We ran r2SCAN+SOC on the neutral point defect Vac_V in tantalum vanadium nitride Ta3VN4 (P-6m2) (periodic cell with 32 atoms) (remark: doubtful: the moment doesn't fit the electron count, so bands are partly filled on this k-mesh) and found that its computed gap between filled and empty levels is 0.000 eV. We ran DD-RSH-CAM on the point defect Na_Rb in Rb2KVOF5 (I4mm) (site fraction 1/6) and found that its computed gap between filled and empty levels is 9.026 eV, its net spin moment of the cell is 3 μB and its largest spin moment on one atom is 1.121 μB. When Ga7P2As2Sb3 (Cm) is calculated with LDA, the computed gap between filled and empty levels is 0.000 eV. We ran HSE06 on the point defect Gd_Ba (site 1 of 3) in hexagonal perovskite Ba5Ta4O15 (site fraction 1/5) and found that its computed gap between filled and empty levels is 0.000 eV. We ran PBEsol on the point defect Sn_In (site 2 of 2) in ordered In0.75Ga0.25N (I-42m) (with 8.33% tin) and found that its computed gap between filled and empty levels is 0.000 eV. When Pb2Sn4S3Se3 (P3m1) is calculated with HSEsol, the computed gap between filled and empty levels is 0.136 eV. When the neutral point defect V_Bi in strontium bismuth oxide SrBi2O6 (P6_3/mcm) (periodic cell with 36 atoms) is calculated with sX-LDA, the computed gap between filled and empty levels is 0.031 eV, the net spin moment of the cell is 5.01 μB and the largest spin moment on one atom is 0.783 μB. We ran LC-ωPBE on a neutral F interstitial in CdCoC2O6 (R-3) (40-atom cell) and found that its computed gap between filled and empty levels is 8.534 eV, its net spin moment of the cell is 9 μB and its largest spin moment on one atom is 2.716 μB. When Sr substituting for Ca in Ca3Ag8 (Im-3m) (16.7% Sr) is calculated with HSE06, the computed gap between filled and empty levels is 0.000 eV. When the point defect Zn_Sn (9-fold site) in Sr3Ga2Sn3 intermetallic (P2_1/m) (site fraction 1/12) is calculated with HSE06, the computed gap between filled and empty levels is 0.000 eV. When a neutral Hf interstitial in HfPt3S2Se6 (Cm) (24-atom cell) is calculated with r2SCAN+D3(BJ)-ATM, the computed gap between filled and empty levels is 0.000 eV. When a neutral Sb vacancy (site 3 of 4) in FeNiSb6 (C2/m) (32-atom cell) is calculated with SG4, the computed gap between filled and empty levels is 0.000 eV. We ran PBEsol on the neutral point defect V_O in LaLuCu2O2Se2 (P4mm) (periodic cell with 32 atoms) and found that its computed gap between filled and empty levels is 0.237 eV. We ran DD-r2SCANH on neutral antisite Ti on the K sublattice (site 1 of 2) in K<sub>2</sub>TiWN<sub>4</sub> (I-4, No. 82) (40-atom simulation cell) and found that its computed gap between filled and empty levels is 0.000 eV, its net spin moment of the cell is 3 μB and its largest spin moment on one atom is 1.676 μB. We ran HISS on the point defect Cu_Ti in titanium trisulphide (TiS3) (P2_1/m) (site fraction 1/8) and found that its computed gap between filled and empty levels is 0.243 eV and its largest spin moment on one atom is 0.245 μB. We ran HSE06 on the point defect Cu_Mg in LiNbO3-type magnesium metatitanate (R3c) (site fraction 1/8) and found that its computed gap between filled and empty levels is 3.403 eV, its net spin moment of the cell is 1 μB and its largest spin moment on one atom is 0.759 μB. When the neutral point defect V_S (site 6 of 8) in hafnium zirconium titanium sulfide HfZr2TiS8 (Cm) (periodic cell with 24 atoms) is calculated with rVV10 (remark: doubtful: the moment doesn't fit the electron count, so bands are partly filled on this k-mesh), the computed gap between filled and empty levels is 0.000 eV. When the point defect N_O (5-fold site) in barium copper tungsten oxide Ba2CuWO6 (I4/mmm) (site fraction 1/24) is calculated with PBE0, the computed gap between filled and empty levels is 0.000 eV, the net spin moment of the cell is 5 μB and the largest spin moment on one atom is 0.837 μB. We ran HSE06 on BaMnP2S8 (P-3) and found that its computed gap between filled and empty levels is 0.519 eV and its largest spin moment on one atom is 3.677 μB. When the neutral point defect Ge_Si (next to 4 Ge) in ordered Si0.5Ge0.5 (R3) (periodic cell with 32 atoms) is calculated with GFN1-xTB (tight binding), the computed gap between filled and empty levels is 0.000 eV. We ran SCAN+rVV10 on Na substituting for Ta in Ta2O5 (Cmmm) (1 in 8) (remark: doubtful) and found that its computed gap between filled and empty levels is 0.199 eV. We ran GFN1-xTB (tight binding) on the neutral point defect V_C in SnSi6C (P1) (periodic cell with 32 atoms) and found that its computed gap between filled and empty levels is 0.000 eV. We ran LDA on a neutral P-on-Al antisite (site 2 of 3) in Ga5Al3P8 (Pm) (32-atom cell) and found that its computed gap between filled and empty levels is 0.000 eV. We ran r2SCAN+D3(BJ)-ATM on the point defect Te_Cl in CdBiS2Cl (C2/m) (site fraction 1/6) and found that its computed gap between filled and empty levels is 0.350 eV. We ran HSE06 on CuSiO3 (P21/m) (remark: not the ground state) and found that its computed gap between filled and empty levels is 3.787 eV and its largest spin moment on one atom is 0.752 μB. When Ag2CdSnSTe3 (Cm) is calculated with mBJ, the computed gap between filled and empty levels is 0.501 eV. When As substituting for S (site 3 of 3) in La3CuSiS7 (P63) (1 in 28) is calculated with HSE06, the computed gap between filled and empty levels is 1.136 eV, the net spin moment of the cell is 1 μB and the largest spin moment on one atom is 0.336 μB. When stannite-type Cu2HgGeS4 is calculated with PBEsol, the computed gap between filled and empty levels is 0.030 eV. When the point defect As_Se in LiH2SeI (Pmma) (site fraction 1/8) is calculated with DD-r2SCANH, the computed gap between filled and empty levels is 3.139 eV and the net spin moment of the cell is 1 μB.